First-principles data

r2SCAN+rVV10 predicts that YAl₃Se₆ in P2₁/m has a unit-cell volume of 522.4 Å³ and a number of atoms in the cell of 20.

PBEsol predicts that BaGa₂GeO₆ in R3̄ has a unit cell volume (hexagonal axes, 30 atoms) of 413.5 Å³.

r²SCAN predicts that Cu in Fm-3m has a unit cell volume (4 atoms) of 46.29 Å³ and a volume per atom of 11.57 Å³.

r²SCAN gives ScAlTeO6 in P42nm a unit cell volume of 192.4 Å³ and a number of formula units Z of 2.

PBE predicts that Be₂PO₂F₅ in Cm has a cell volume V of 1012 Å³ and a number of atoms in the cell of 40.

r²SCAN gives Ba₂ThHfO₆ in I4/m a cell volume V (Z = 2) of 328.2 Å³ and a volume per atom of 16.41 Å³.

r²SCAN gives ZrGeF₆ in R3̄ a unit cell volume (hexagonal axes) of 409.4 Å³, a number of formula units Z of 3 and a volume per atom of 17.06 Å³.

r2SCAN+rVV10 predicts that Rb₅KF₅ in C2/m has a unit cell volume (22 atoms) of 535.5 Å³ and a volume per atom of 24.34 Å³.

PET-OMat-S (machine-learned potential) predicts that MnFeP₂ in Pmn2₁ has a unit cell volume of 91.63 Å³, a number of formula units Z of 2 and a volume per atom of 11.45 Å³.

PET-OMat-S (machine-learned potential) predicts that FePt₄Pd₄ in I4/mmm has a volume of the unit cell of 272.4 Å³ and a number of formula units Z of 2.

HSE06 gives ordered Hg₀.₂₅Cd₀.₇₅O in Pmmm a volume of the unit cell of 106.7 Å³ and a number of atoms in the cell of 8.

r2SCAN+D3(BJ) gives NbReS₃Se in P3m1 a cell volume of 113.7 Å³ and a number of formula units Z of 1.

MACE-MPA-0 (machine-learned potential) gives TaTiV₂N₄ in Pmm2 a unit cell volume (8 atoms) of 76.67 Å³.

PBE+U predicts that Rb₂Ag₄Mn₂O₅ in P2₁/c has a cell volume of 459.4 Å³ and a number of formula units Z of 2.

PBEsol gives TiMoRh₃Co₃ in P4̄m2 a volume of the conventional unit cell (8 atoms) of 99.87 Å³.

PBEsol gives Mn2ZrSnO6 in R3 a unit cell volume (hexagonal axes, 30 atoms) of 353.9 Å³ and a volume per atom of 11.80 Å³.